DFT results

compound  symmetry  functional  conventional cell volume (Z = 2) [Å³]
tetragonal PdN2F14  I4/m  DFT-LDA  362.0